1. C32H28CuN4O8 (space group P-1): r²SCAN+rVV10 electron occupation of the 2p subshell per nitrogen atom 3.7, VBM-referenced center of mass of the occupied N 2p partial DOS -4.42 eV, electron occupation of the 1s subshell per hydrogen atom 0.7, VBM-referenced center of mass of the occupied H 1s partial DOS -5.94 eV, electron occupation of the 3d subshell per copper atom 9.3, VBM-referenced center of mass of the occupied Cu 3d partial DOS -2.05 eV
2. orthorhombic Ta<sub>3</sub>ZnN (space group Cmcm, No. 63): DFT (r2SCAN) formation enthalpy -0.62 eV per atom
3. Na2SrNpF8 (space group I-4m2): r²SCAN shifted to the HSE06 gap n<sub>o</sub>(589 nm) 1.48, refractive index n in the crystallographic c direction at λ = 589 nm 1.49
4. cubic Zr<sub>6</sub>In<sub>2</sub>H (space group Fm-3m, No. 225): DFT (r2SCAN) imaginary dielectric function ε<sub>2</sub> (interband only) at 3 eV 16, imaginary dielectric function ε<sub>2</sub> (interband only) at 5 eV 5.3
5. NiPO4 (space group P21/c): r²SCAN+U minimum P–O interatomic distance 1.54 Å, minimum Ni–O interatomic distance 1.83 Å
6. Ag3TaSe4 (space group P-43m): r²SCAN+rVV10 VB1–VB2 splitting 0.00 eV
7. foordite (tin niobate), (100) slab: DFT (r2SCAN) surface ionization potential (IP) 5.45 eV
8. orthorhombic TiCoIrPt (space group Pmmm, No. 47): DFT (r2SCAN) R(450 nm) 64 %, R(550 nm) 60 %, R(633 nm) 60 %, R(650 nm) 59 %
9. orthorhombic ordered Hg<sub>0.5</sub>Zn<sub>0.5</sub>Se (space group Pmc2<sub>1</sub>, No. 26): revPBE0 calculated band gap E<sub>g</sub> 1.64 eV
10. M-terbium orthotantalate, Zr dopant on a Tb site (Zr<sub>Tb</sub>), growth conditions giving the lowest defect formation energy: r²SCAN with HSE06 band edges E<sub>form</sub> at the VBM (q = +1) -3.83 eV, E<sub>form</sub> at the VBM (q = -1) 6.36 eV
11. tetragonal Bi<sub>2</sub>OSe<sub>2</sub> (space group P4/nmm, No. 129), conduction-band electrons: r²SCAN+SOC (remark: The undoped crystal's own electrons and holes change the coefficient by 10 μV/K or more up to 10¹⁹ per cm³ at 600 K and up to 10¹⁹ at 900 K, and the second set's often at heavier doping and lower temperature too. Those values hang on the gap, and on giving electrons and holes the same relaxation time. r2SCAN usually makes a gap too narrow. HSE06 gives these bands a gap of 0.48 eV) absolute Seebeck coefficient S(T = 600 K) at doping level N = 1e+18 cm⁻³ -216 μV K⁻¹, absolute Seebeck coefficient S(T = 600 K) at doping level N = 1e+19 cm⁻³ -299 μV K⁻¹, absolute Seebeck coefficient S(T = 600 K) at doping level N = 1e+20 cm⁻³ -127 μV K⁻¹, absolute Seebeck coefficient S(T = 600 K) at doping level N = 1e+21 cm⁻³ -53 μV K⁻¹
12. monoclinic Ba<sub>2</sub>ZnSbP (space group P2<sub>1</sub>/m, No. 11): r²SCAN+rVV10 ΔE<sub>hull</sub> 8 meV/atom, cohesive energy of the solid 3.58 eV per atom, calculated density 4.87 g cm⁻³, SOC-corrected formation energy -1.087 eV per atom